Simulation summary

1. PrH2Br (space group R-3m, rhombohedral): r2SCAN+rVV10 (remark: 4f levels left out) calculated band gap 2.15 eV
2. SrCaLa2Co (space group P4/mmm): r²SCAN cell volume per atom 35.6 Å^3/atom
3. FeSi-type ruthenium monosilicide (space group P213, cubic), germanium on the silicon site, at the chemical potential limit most favorable to the defect: r2SCAN with HSE06 band edges ΔEf(q = 0) with the Fermi energy at the VBM 0.12 eV
4. mercury zinc telluride HgZn3Te4 (space group Pmn21, orthorhombic): HSE06 calculated band gap 1.65 eV
5. amorphous Zr63N16Si15Ni6: r²SCAN (remark: a learned potential made the glass) ρ 6.254 g/cm³, average number of nearest neighbors per atom 11.183, average bond distance 2.941 angstrom, ΔEf -0.807 eV atom⁻¹
6. Cs2CuTlF6 (space group Fm-3m): MS1 largest atomic spin magnetic moment 1.127 μB
7. Ta2AlWN2 (space group P21/m): SevenNet-0 (machine-learned potential) arithmetic mean of the Voigt and Reuss shear moduli 78.68 GPa, Young's modulus E in the Hill approximation 211.4 GPa, Poisson's ratio (Voigt–Reuss–Hill average) 0.344, longitudinal sound speed in the polycrystalline material 4.941 km s⁻¹, transverse wave speed cT in a polycrystalline solid 2.412 km s⁻¹, Debye temperature (elastic) 349.5 K
8. lanthanum technetium oxide La2Tc2O9 (space group P-1, triclinic): r2SCAN shifted to the HSE06 gap calculated onset energy in excess of the band gap Eg 0.00 eV, photon energy hν at the 10 per micron onset of direct absorption 1.11 eV, coefficient of direct absorption for 589 nm light 2.0 per μm, ideal PCE at 0.5 μm absorber thickness (direct transitions only) 29.0 %
9. B6As (space group R-3m): HSE06, with r2SCAN's spin-orbit correction calculated photodiode Eg 3.40 eV
10. Li5Sc4TiRh4TlSn5 (space group I-4): r²SCAN total magnetic moment per atom 0.00 μB/atom
11. lithium gold aluminum selenide LiAuAl2Se4 (space group I-42m, tetragonal): LDA (VWN) conduction-band effective mass 0.17 m_0
12. Fm-3m Al(100) on P4/nmm AcOCl(001): r2SCAN+rVV10 with HSE06 band edges (remark: this method failed a lab check: a barrier's change between two metals on one substrate) φBn 2.23 eV, φBp 3.46 eV
13. L12 Cu3Al (space group Pm-3m, cubic): r²SCAN intrinsic resistivity at 300 K 4.0 uOhm cm
14. ZrP2S6 (space group Fdd2, orthorhombic): r2SCAN+rVV10 shifted to the HSE06 gap real part of the refractive index for E ∥ a at 589 nm 2.36, RI at 589 nm (along b) 2.47, index of refraction along c at a wavelength of 589 nm 2.64
15. C24H24CuN6O8S2 (space group P-1): r2SCAN+rVV10 average QTAIM atomic volume of N 13.3 Å^3, average QTAIM atomic volume of H 4.5 Å^3, average QTAIM atomic volume of Cu 9.7 Å^3, average QTAIM atomic volume of C 10.1 Å^3, average QTAIM atomic volume of O 16.3 Å^3, average QTAIM atomic volume of S 5.1 Å^3
16. calcium gallium oxide Ca3Ga2O6 (space group I4/mmm, tetragonal), pressure: 6 GPa: LDA cell volume per atom 11.5 Å^3/atom